DFT results

With PBEsol, we obtain for AuBiO₂ (space group P2₁/m) a volume of the unit cell of 137.0 Å³, a number of formula units Z of 2 and a volume per atom of 17.12 Å³.

With r2SCAN-L, we obtain for Be₂Si₂PAs₃ (space group C2) a unit-cell volume (16 atoms) of 293.6 Å³.

Calculations on Na₅Mo₂F₁₃ (space group C2/m) with r2SCAN+U yield a unit cell volume (40 atoms) of 511.6 Å³.

Calculations on Ti₃Te (space group Pm3̄n) with HSE06 yield a cell volume V (Z = 2) of 137.5 Å³.